DFT results

InGa<sub>5</sub>Al<sub>2</sub>N<sub>2</sub>P<sub>6</sub> [Cm, No. 8] by PBEsol -> Ga<sub>3</sub>AlNP<sub>3</sub>–In<sub>3</sub>AlNP<sub>3</sub> mixing energy (R3m endmembers as reference) 24.28 meV per atom